Calculated properties

Na₂GeO₃ in Cmc2₁, No. 36 by DFT (r2SCAN) → elastic stiffness constant C44 46.8 GPa, elastic stiffness constant C55 35.6 GPa, elastic stiffness constant C66 17.7 GPa